Simulation summary

We ran r2SCAN with the coupling to phonons on Ti4Rh7Ge6 in Im-3m, cubic and found that its Sommerfeld constant from r2SCAN with any spin-orbit coupling correction included is 16.77 mJ/(mol K²).
We ran Eliashberg theory (on r2SCAN's linear response, with PBEsol's spin-orbit correction) on ZrTe3 (zirconium tritelluride) in P21/m, monoclinic and found that its Sommerfeld constant from r2SCAN with any spin-orbit coupling correction included is 5.19 mJ/(mol K²), its anisotropic Eliashberg Tc (r2SCAN, with any spin-orbit correction) is 6.1 K, its electron-phonon coupling constant λ is 0.69, its Tc (isotropic Migdal–Eliashberg) is 2.9 K, its r2SCAN London penetration depth λL in the clean limit, including any SOC correction is 103 nm and its r2SCAN superconducting coherence length in the clean limit, including any spin-orbit correction is 131 nm. Measurements on it find a superconducting temperature of 2 K (monoclinic).